Calculated properties

- Ru3Ge7 (ruthenium germanide) in Im-3m, (110) surface: DFT (PBEsol) work function 4.52 eV
- Zr5Al3C in P63/mcm, (0001) surface, ending in Zr3Al3 over Zr2C: DFT (r2SCAN) work function 4.20 eV
- Rb3Au3Zn4 in P-3m1, (01-13) surface: DFT (r2SCAN) work function 2.97 eV
- YCo2B2 in I4/mmm, (001) surface, ending in Y over B: DFT (r2SCAN) work function 3.37 eV
- (210) RhSbS surface in P2_13, terminated by S over S and 2 Rh: DFT (r2SCAN) work function 4.99 eV
- BiIn2Te3 (bismuth indium telluride) in Immm, (103) surface: r²SCAN+rVV10 work function 4.33 eV
- Ni2MnIn in Fm-3m, (111) surface, ending in Mn over Ni: DFT (r2SCAN) work function 3.79 eV
- TiCr3Al2C2 (titanium chromium aluminum carbide) in P3m1, (10-11) surface, terminated by Ti over C: DFT (r2SCAN) work function 4.11 eV
- (110) AgTeI surface in C2/m, thickness t = 11.7 Å: DFT (r2SCAN) (remark: doubtful) work function 5.64 eV
- TiAl2 in Cmmm, (010) surface, ending in Al over Ti: DFT (r2SCAN) work function 4.32 eV
- Sc-Pd-Ag compound Sc2PdAg in P4/mmm, (102) surface, terminated by Sc2PdAg over Sc2PdAg: DFT (r2SCAN) work function 3.55 eV
- Ba-Ag-Ga compound BaAg5Ga2 in Immm, (010) surface, thickness t = 3.8 Å: DFT (r2SCAN) (remark: doubtful) work function 3.70 eV
- CaY5Se6 in C2/m, (001) surface, ending in half a plane of CaY2 over 3 Se: DFT (r2SCAN) work function 3.08 eV
- ScRhZn4 in F-43m, (110) surface, ending in half a plane of Zn over ScRhZn2: DFT (r2SCAN) work function 4.26 eV
- Sc3PtAl3Ge2 (scandium platinum aluminum germanide) in P-62m, (11-20) surface, terminated by Al over 2 Sc: DFT (r2SCAN) work function 3.17 eV
- ScHf2Si2 (scandium hafnium silicide) in P4/mbm, (100) surface, thickness t = 14.0 Å: DFT (LDA) work function 3.92 eV